First-principles data

Within DFT-r2SCAN, Mn2O4V in Cmc21, no. 36 is found to have a net moment per formula unit of 0.00 μB. K3Ni2O4 in Cmcm, no. 63 was studied in DFT-r2SCAN, where its net moment per formula unit equals 1.00 μB. Within DFT-r2SCAN, P4Pb3S15Tl4 in P1, no. 1 is found to have a net moment per formula unit of 0.00 μB. Within r²SCAN+rVV10, Ag2K4O in I4/mmm, no. 139 is found to have a net moment per formula unit of 0.00 μB. Within r²SCANh, lithium arsenide in Fm-3m, no. 225 is found to have a net moment per formula unit of 0.00 μB. Within DFT-PBE, Ho3Pt4Al4 in Immm (remark: 4f moments left out) is found to have a net moment per formula unit of 0.00 μB. BaHgSe2 in Pmc21 was studied in DFT-r2SCAN, where its net moment per formula unit equals 0.00 μB. Within r²SCAN+rVV10, AuBiMg in F-43m, no. 216 is found to have a net moment per formula unit of 0.00 μB.